Computed values

α-elemental mercury
functional: r2SCAN
cell volume V (hexagonal axes, 3 atoms): 80.59 Å³

SnGeSeS in Pm
functional: optB88-vdW
cell volume V: 209.3 Å³
number of formula units Z: 2

Hf2Ir5Au in P4/mmm
functional: r2SCAN
cell volume V (8 atoms): 124.6 Å³
volume per atom: 15.58 Å³

MgYSn2 in P4/mmm
functional: SCAN
cell volume V (4 atoms): 97.67 Å³